Formula & Space group & System & Method & Remark & Result \\
\hline
C$_7$H$_6$N$_6$O$_6$ & P$\bar{1}$ & - & r2SCAN+rVV10 & - & energy above the convex hull 537 meV atom⁻¹; atomisation energy per atom 4.70 eV/atom; mass density 1.88 g/cm^3 \\
kyawthuite (bismuth antimonate) & - & - & r2SCAN with HSE06 band edges & - & Fermi-level limit for hole doping measured upward from the top of the valence band 1.21 eV; n-type pinning energy below the conduction band minimum 0.18 eV \\
ordered Ba$_{0.5}$Ca$_{0.5}$Au & P4/mmm & - & DFT (r2SCAN) & - & incompressibility 44 GPa \\
Mg$_6$Sn$_2$Ge & P$\bar{3}$m1 & - & DFT (r2SCAN) & - & shear elastic modulus 39.3 GPa; elastic modulus (E) 92.9 GPa; Poisson's ratio 0.18; mass density 3.46 g/cm^3; modulus of hydrostatic compression 48.7 GPa; universal anisotropy index (5G_V/G$_R$ + K$_V$/K$_R$ − 6) 0.03 \\
BaMgPt$_2$Zn & I$\bar{4}$m2 & - & DFT-PBEsol & - & c$_{33}$ 127.0 GPa; c$_{44}$ 31.51 GPa; direction-averaged ω$_p$ 3.951 eV; free-carrier plasma energy in the ab plane 3.898 eV; c-axis Drude plasma frequency 4.055 eV; ⟨ρλ⟩ (orientational average) 19.92 10⁻¹⁶ Ω m² \\
In$_2$(NH$_2$)S$_2$F & C2/m & - & HSE06+D3 & - & heat of formation -0.83 eV/atom \\
KSbTeO$_6$ & P312 & - & hybrid DFT (HSE06) & - & calculated band-gap energy 4.61 eV \\
ordered In$_{0.5}$Al$_{0.5}$N & Pmc2$_1$ & - & DFT (r2SCAN) & - & mean atomic volume 12.8 Å³/atom \\
PbPr2Se4 & I-42d & - & hybrid DFT (HSE06) & 4f levels left out & calculated direct band gap 2.41 eV; calculated SOC-corrected band gap 2.06 eV \\
Al2Se3 & P3m1 & - & r2SCAN+rVV10 & - & m$_e$* 0.37 m_e \\
Zn$_2$ScPd$_3$ & P4/mmm & - & BEEF-vdW & - & softest optical mode frequency at q = 0 (negative if unstable) 77.40 cm⁻¹ \\
O3-type sodium chromium disulfide & R$\bar{3}$m & - & DFT (r2SCAN) & - & m$_e$* (DOS) 2.4 m_e; 300 K effective density of conduction-band states N$_C$ 9.2e+19 per cm³; energy difference from the first conduction band to the next with the same spin 0.71 eV; spin splitting between the conduction band edges 0.30 eV; effective mass (holes) 4.4 m_e; valence band DOS mass 9.6 m_e \\
(0 1 0)-oriented Ag$_2$HgSnS$_3$Te surface & Cm & 12.3 Å thin film & HISS & - & E$_{vac}$ − E$_{CBM}$ 4.76 eV \\
Nb5W2 & I4/mmm & - & DFT (r2SCAN) & - & 4d-projected local density of states at the Fermi level per eV per niobium atom 0.97; 5d-projected local density of states at the Fermi level per eV per tungsten atom 0.47 \\
W$_5$Fe & P4/mmm & - & DFT-PBEsol & - & c$_{13}$ 211.0 GPa; c$_{33}$ 473.4 GPa; c$_{44}$ 117.0 GPa; largest single-site spin moment (m$_{max}$) 2.017 μ_B; isotropic Poisson ratio (VRH) 0.312; longitudinal wave speed c$_L$ in a polycrystal 5.122 km/s \\
Na$_2$ScO$_6$Cl & R$\bar{3}$ & - & rVV10 & - & softest optical mode frequency at q = 0 (negative if unstable) 97.38 cm⁻¹ \\
W2Mo4RuIr & Pmmm & - & hybrid DFT (HSE06) & - & incompressibility 321 GPa \\
Ba$_4$Al$_4$Ge$_3$Si & P$\bar{6}$m2 & - & r2SCAN+rVV10 & - & mean atomic volume 28.0 Å³/atom \\
K2AgSnBr6 & I4/m & - & r2SCAN+rVV10 & - & L* value 38; a* value 7; color parameter b* -9; colour coordinate C* (CIELAB) 12 \\
CeEuPt$_2$Ge$_4$ & Amm2 & - & DFT (r2SCAN) & - & 4p-projected local density of states at the Fermi level per eV per germanium atom 0.28 \\
Yb contact on Ge (111) & - & - & r2SCAN with HSE06 band edges & - & electron Schottky barrier 0.343 eV; hole Schottky barrier 0.309 eV \\
UO$_2$Cl$_2$·H$_2$O & P2$_1$/m & - & r2SCAN with spin–orbit coupling & - & r2SCAN gap with SOC 2.02 eV \\
K$_3$FeS$_3$ & P2$_1$/c & - & r2SCAN+rVV10 & - & incompressibility 23 GPa \\
AgCu & P4/nmm & - & TM & - & heat of formation 0.07 eV/atom \\
BaY$_2$NiO$_5$ & Immm & - & r2SCAN+U and HSE06 & - & highest infrared-active longitudinal optical mode frequency 801 cm⁻¹ \\
La$_4$IrSe$_3$ & R$\bar{3}$m & - & r2SCAN+rVV10 & - & magnetization M 0.00 μB/atom \\
Ba$_8$RhAu$_2$ & C2/m & - & r2SCAN+rVV10 & - & second-order elastic constant C$_{11}$ 17.7 GPa; second-order elastic constant C$_{12}$ 7.8 GPa; second-order elastic constant C$_{13}$ 6.4 GPa; second-order elastic constant C$_{22}$ 24.1 GPa; second-order elastic constant C$_{23}$ 6.8 GPa; second-order elastic constant C$_{33}$ 22.7 GPa \\
Rb4GaBr5 & I4 & - & r2SCAN+rVV10 & - & energy separation ΔE to the next valence band 1.19 eV \\
Ca$_2$AuSn & P4/mmm & - & DFT (r2SCAN) & - & Au 5d PDOS per atom integrated over occupied states 9.9; centroid of the occupied Au 5d PDOS (E$_F$ = 0) -4.22 eV; Sn 5s PDOS per atom integrated over occupied states 1.7; centroid of the occupied Sn 5s PDOS (E$_F$ = 0) -7.13 eV; Sn 5p PDOS per atom integrated over occupied states 3.9; centroid of the occupied Sn 5p PDOS (E$_F$ = 0) -1.72 eV \\
MnInZrS3 & Cmcm & - & DFT (r2SCAN) & - & ρλ product along the least favorable axis 440 ×10⁻¹⁶ Ω m² \\
Mg14ZnIn & P4/mmm & - & DFT (r2SCAN) & - & shortest Mg–Zn distance 3.06 angstrom; minimum Mg–Mg interatomic distance 3.09 angstrom; shortest Mg–In distance 3.11 angstrom \\
Th$_3$P$_2$Te & P6$_3$/mmc & - & DFT (r2SCAN) & - & incompressibility 100 GPa \\